BeZnCd2Se4 (space group P-42m)
functional: DFT (PBEsol)
unit cell volume: 187.7 Å³
number of formula units Z: 1
volume per atom: 23.46 Å³

InB3N4 (space group Cm, No. 8)
functional: DFT (PBEsol)
unit cell volume (16 atoms): 137.7 Å³

LiNbIrAl (space group F-43m, No. 216)
functional: HISS
unit cell volume (Z = 4): 226.6 Å³

Cs2SeI4 (space group I4/mmm, No. 139)
functional: hybrid DFT (HSE06)
unit cell volume (Z = 2): 757.9 Å³